DFT results

| formula | space group | functional | result |
|---|---|---|---|
| chalcopyrite BeSnAs2 | - | r2SCAN | cell volume V (Z = 4) 355.8 Å³; volume per atom 22.24 Å³ |
| Li7Ti2S6 | R-3 | r2SCAN | volume of the conventional unit cell (hexagonal axes, 45 atoms) 706.5 Å³ |
| monoclinic VMoSiGe3 | Cm | PBEsol | volume of the conventional unit cell (Z = 4) 340.0 Å³ |
| tetragonal Zr4CN3 | P4/mmm | PBEsol | unit cell volume (8 atoms) 96.23 Å³; volume per atom 12.03 Å³ |
| zinc-blende Sn0.5Si0.5 | - | GFN1-xTB (tight binding) | unit cell volume (8 atoms) 219.6 Å³ |
| tetragonal HfNb2Mn3 | P4/mmm | PET-OMat-S (machine-learned potential) | unit cell volume 89.18 Å³; number of atoms in the cell 6; volume per atom 14.86 Å³ |
| hexagonal BaPt3Ag2 | P6/mmm | r2SCAN | unit cell volume (6 atoms) 121.2 Å³ |
| orthorhombic Zr2CoNi | Amm2 | r2SCAN | volume of the conventional unit cell 131.1 Å³; number of formula units Z 2; volume per atom 16.39 Å³ |